Calculated properties

1. TaW₂Ru [Pm]: PET-OMAD-S (machine-learned potential) (remark: without LO-TO splitting) ω_max(Γ) 207 1/cm
2. D022 TaAl₃, +1% biaxial strain in the (001) plane: HISS+SOC (remark: without LO-TO splitting) ω_max(Γ) 359 1/cm